Computed values

2H-SnS2 by HSE06+D3 => volume of the unit cell (3 atoms) 65.31 Å³